Simulation summary

Compound & Space group & Theory & Result \\
\hline
colquiriite-type LiSAF & - & rev-vdW-DF2 & volume of the conventional unit cell (Z = 2) 232.2 Å³; volume per atom 12.90 Å³ \\
ordered inverse spinel magnesium gallate & P4122 & HSE06 & volume of the conventional unit cell (Z = 4) 282.8 Å³; volume per atom 10.10 Å³ \\
ZrRaSe3 & Pm-3m & r2SCAN+rVV10 & volume of the conventional unit cell (5 atoms) 145.8 Å³; volume per atom 29.15 Å³ \\
TaSn2VTe7Se & Pm & r2SCAN+D3(BJ) & volume of the conventional unit cell 349.0 Å³; number of formula units Z 1 \\
AuRb2H5 & I4mm & PBEsol & volume of the conventional unit cell 308.4 Å³; number of atoms in the cell 16 \\
Ta5W3 & R32 & PET-OMAD-S (machine-learned potential) & volume of the conventional unit cell (hexagonal axes, 24 atoms) 412.3 Å³ \\
MgZrF6 (magnesium hexafluorozirconate) & Fm-3m & HSEsol & volume of the conventional unit cell (32 atoms) 499.2 Å³ \\
Ca2Fe2OS2F2 & I4/mmm & vdW-DF-C09 & volume of the conventional unit cell 251.6 Å³; number of atoms in the cell 18 \\